Simulation summary

1. ZrMo$_7$ in P4/mmm, (3 1 2)-oriented surface: r2SCAN work function 3.87 eV
2. film of Pd(111) on Se(10$\bar{1}$0): r²SCAN+rVV10 shortest distance across 2.33 Å, interface dipole 0.45 eV